First-principles data

According to PBEsol, Au2CdSiSe4 in No. 31 has a mean atomic volume of 24.4 Å3/atom. At the r2SCAN level, Pd3InSi4 in No. 12 shows a mean atomic volume of 17.0 Å3/atom.